According to r2SCAN+rVV10, Sr2Cu2Cl7 (C2/m) has a volume of the unit cell (Z = 2) of 630.7 Å³ and a volume per atom of 28.67 Å³. According to PBE, AlGa3P4 (P-43m) has a volume of the unit cell (8 atoms) of 166.8 Å³.